Simulation summary

Compound & Space group & Method & Result \\
\hline
HfZn$_6$Zr$_2$ & No. 191 & r2SCAN & shortest Zn–Zn distance 2.46 angstrom; shortest Hf–Zn distance 2.93 angstrom; shortest Zr–Zn distance 2.94 angstrom \\
Fr2HoAgF6 & Fm-3m & r2SCAN & shortest Ho–F distance 2.16 angstrom; shortest Ag–F distance 2.48 angstrom; shortest Fr–F distance 3.28 angstrom \\